{"formula": "Zn10Si9As12P4Te4", "sg": "I-4", "xc": "r2SCANh", "cell volume V [Å³]": 1729, "number of atoms in the cell": 78, "volume per atom [Å³]": 22.17}